Simulation summary

At the DFT (r2SCAN) level, Ni1 Sc1 Y1 [No. 11] shows a crystal density of 5.03 g/cm3, an energy relative to the most stable decomposition products of 27 meV/atom, an E_coh per atom of 4.55 eV atom⁻¹ and a DOS at EF of 1.04 per eV per atom.
According to r²SCAN+rVV10, amorphous La₀.₅₃Ti₀.₃₅Y₀.₁₂O₁.₆₈ (remark: a learned potential made the glass) has a mass per unit volume of 5.421 g/cm3, a modulus of elasticity of 92.523 GPa, a cation coordination number (mean) of 6.351, an average bond distance of 2.304 angstrom and a formation energy per atom (E_form) of -3.650 eV atom⁻¹.
At the r²SCAN+rVV10 level, TlInTeO6 [Cmmm] shows a crystal density of 7.85 g/cm3, an energy relative to the most stable decomposition products of 43 meV/atom and an E_coh per atom of 4.03 eV atom⁻¹.
According to DFT (r2SCAN), As1 Rh4 Zn3 [No. 123] has a crystal density of 10.56 g/cm3, an energy relative to the most stable decomposition products of 33 meV/atom, an E_coh per atom of 4.11 eV atom⁻¹ and a DOS at EF of 0.25 per eV per atom.
According to r²SCAN+rVV10, Cu3 F1 S1 [No. 190] has a crystal density of 5.70 g/cm3 and an E_coh per atom of 3.88 eV atom⁻¹.
At the DFT (r2SCAN) level, Fe1 Ga1 Ge2 [No. 63] shows a crystal density of 6.09 g/cm3, an energy relative to the most stable decomposition products of 64 meV/atom, an E_coh per atom of 3.81 eV atom⁻¹ and a DOS at EF of 0.27 per eV per atom.
At the r²SCAN+rVV10 level, amorphous S₀.₅₈Si₀.₂₆Ag₀.₁₆ (remark: a learned potential made the glass) shows a volumetric mass density of 3.20 g/cm3.
According to DFT (r2SCAN), Be3 In2 O4 [No. 35] has a crystal density of 5.19 g/cm3, an energy relative to the most stable decomposition products of 61 meV/atom, an E_coh per atom of 5.33 eV atom⁻¹ and a DOS at EF of 0.07 per eV per atom.